First-principles data

1. orthorhombic LaCrSe3 (space group Pnma): r2SCAN+DMFT at 600 K with a fixed double counting, paramagnetic maximum DMFT instantaneous local moment √⟨m_z²⟩ 3.44 μB, max. long-lived local moment mz (DMFT, PM phase) 3.20 μB